Calculations on a neutral missing lead atom (site 3 of 3) in orthorhombic Pb6SnS7 [Immm] (supercell size: 28 atoms) with HISS+SOC yield a calculated widest gap near the Fermi level of 0.872 eV and a calculated gap between filled and empty levels of 0.872 eV.
With r2SCAN+U, we obtain for SrCoWO6 [C2] a Neel temperature of 4.6 K, a mean field temperature of 8.5 K, a Curie Weiss temperature of 4.3 K, a magnon bandwidth of 7.7 meV, a fastest magnon speed of 1.5 km/s and a slowest magnon speed of 0.39 km/s.
With r2SCAN+rVV10, we obtain for tetragonal BaAc5Sb2Te3S [P4/mmm] a calculated band gap of 0.0 eV.
Calculations on hexagonal TiIrGe [P-62c] with DFT (r2SCAN) yield a mean Bader charge (Ti) of 1.54 e, a mean Bader charge (Ir) of -1.56 e and a mean Bader charge (Ge) of 0.03 e.
Calculations on tetragonal Sc2ZrAl [I4/mmm] with DFT (r2SCAN) yield a width of hyperbolic range of 0.00 eV and a mean interband ε2 from 800 to 2500 nm of 36.
With DFT (r2SCAN), we obtain for cubic K2LaReO6 [Fm-3m] an energy above hull of 35 meV/atom, a cohesive energy of 5.42 eV/atom, a density of 5.36 g/cm³ and a formation energy with spin-orbit coupling of -2.394 eV/atom.
With r2SCAN+U, we obtain for monoclinic CaTiF5 [C2/c] a nearest neighbours (Ti–F) of 1.90 Å and a nearest neighbours (Ca–F) of 2.23 Å.
Calculations on monoclinic BaAg2GeSe2S2 [C2] with r2SCAN and r2SCAN+rVV10 (remark: signs depend on the cell's orientation) yield an electrons' part of the Pockels coefficient (r32) of 1.33 pm/V, an electrons' part of the Pockels coefficient (r12) of -1.51 pm/V, an electrons' part of the Pockels coefficient (r43) of 1.23 pm/V, an electrons' part of the Pockels coefficient (r61) of -1.30 pm/V, an electrons' part of the Pockels coefficient (r41) of -0.20 pm/V and an electrons' part of the Pockels coefficient (r63) of -0.07 pm/V.
With hybrid DFT (HSE06), we obtain for rhombohedral CdIn2SiO6 [R-3] a lowest optical phonon at the zone centre (negative if imaginary) of 99.38 cm⁻¹.
Calculations on cubic NbCo4Ag [F-43m] with DFT (r2SCAN) yield a field gradient Vzz (Nb) of 0.00 ×10²¹ V/m², a field gradient Vzz (Co) of -4.22 ×10²¹ V/m², a field gradient's asymmetry (Co) of 0.00, a quadrupole coupling size (Co) of 42.9 MHz, a highest NQR line (Co) of 9.18 MHz and a field gradient Vzz (Ag) of 0.00 ×10²¹ V/m².
Calculations on Re2MnB [Cmcm] with DFT (PBEsol) yield an energy of formation of -0.2 eV/atom.
With r2SCAN+rVV10+SOC, we obtain for rhombohedral Na2SrGeBr6 [R3] an energy of formation of -1.8 eV/atom.
With DFT (r2SCAN), we obtain for rhombohedral Ba3U4N9 [R-3m] a net spin moment (with spin-orbit coupling) of 2.82 μB per formula unit.
With DFT (r2SCAN), we obtain for rhombohedral PbIn2SnO6 [R-3] an energy of formation of -1.7 eV/atom.
With DFT (r2SCAN), we obtain for orthorhombic Ca2Co2Rh2IrB4 [Fmmm] a calculated band gap with spin-orbit coupling of 0.00 eV.
With r2SCAN+rVV10, we obtain for monoclinic Ru(HF2)F3 [C2/c] a field gradient Vzz (Ru) of 3.21 ×10²¹ V/m², a field gradient's asymmetry (Ru) of 0.91, a quadrupole coupling size (Ru) of 35.7 MHz, a highest NQR line (Ru) of 9.57 MHz, a field gradient Vzz (H) of 0.86 ×10²¹ V/m² and a field gradient's asymmetry (H) of 0.33.